Calculated properties

compound  space group  system  method  result
rhombohedral Mg3Hg4Se2Te5  R3m, No. 160  -  PET-MAD-S 1.6+D3(BJ) (machine-learned potential)  minimum optical phonon frequency ω_min at the Γ point (imaginary modes negative) 13.55 cm-1
tetragonal CuScLa2  P4mm, No. 99  -  HSE06  minimum optical phonon frequency ω_min at the Γ point (imaginary modes negative) 53.66 cm-1
tetragonal Sn2TiZr5  I4/mmm, No. 139  -  PBEsol  minimum optical phonon frequency ω_min at the Γ point (imaginary modes negative) 32.88 cm-1
Zn2Zr3O8  C2/m  -  rigid-ion Morse (force field)  minimum optical phonon frequency ω_min at the Γ point (imaginary modes negative) 99.89 cm-1
orthorhombic Mo2NbC  Cmcm, No. 63  -  PBEsol  minimum optical phonon frequency ω_min at the Γ point (imaginary modes negative) 146.6 cm-1
3R-MoSe2  -  +1.5% uniaxial strain along [1-100], other dimensions held  rVV10  minimum optical phonon frequency ω_min at the Γ point (imaginary modes negative) 156.0 cm-1
tetragonal AgPt5  P4/mmm, No. 123  -  EAM (force field)  minimum optical phonon frequency ω_min at the Γ point (imaginary modes negative) 44.93 cm-1
monoclinic Zn3MgSSe3  Cm, No. 8  -  r2SCAN  minimum optical phonon frequency ω_min at the Γ point (imaginary modes negative) 58.15 cm-1
orthorhombic AlGa2P2As  Imm2, No. 44  +1% biaxial strain in the (010) plane  PBEsol  minimum optical phonon frequency ω_min at the Γ point (imaginary modes negative) 94.25 cm-1; average high-frequency dielectric constant 10.58; mean κ_lat (T = 300 K) 34.66 W/m-K; isotropic average of the lattice thermal conductivity tensor at 300 K in the absence of isotopic disorder 35.42 W/m-K; mean long-wavelength refractive index 3.253
trigonal Sn2CoAuPd  P3m1, No. 156  -  r2SCAN  minimum optical phonon frequency ω_min at the Γ point (imaginary modes negative) 75.24 cm-1
monoclinic In6Cd3Hf2La  C2/m, No. 12  -  MACE-MPA-0 (machine-learned potential)  minimum optical phonon frequency ω_min at the Γ point (imaginary modes negative) 51.91 cm-1
Cd4ZnTe5  I-4m2  -  HSE06  minimum optical phonon frequency ω_min at the Γ point (imaginary modes negative) 31.59 cm-1
CsY2TlSe4  P-6m2  +1% uniaxial strain along [0001]  r2SCAN  minimum optical phonon frequency ω_min at the Γ point (imaginary modes negative) 34.25 cm-1; average high-frequency dielectric constant 5.913; mean long-wavelength refractive index 2.432; double refraction (n_e − n_o) -0.068
trigonal MoSi2C3  P3m1, No. 156  -  PBEsol  minimum optical phonon frequency ω_min at the Γ point (imaginary modes negative) 119.5 cm-1
tetragonal ZnLiPO4  I-4, No. 82  +1% uniaxial strain along [100], other dimensions held  r2SCAN  minimum optical phonon frequency ω_min at the Γ point (imaginary modes negative) 172.4 cm-1; average high-frequency dielectric constant 2.586; mean long-wavelength refractive index 1.608
rhombohedral Sb  R-3m, No. 166  -  HSE06  minimum optical phonon frequency ω_min at the Γ point (imaginary modes negative) 129.1 cm-1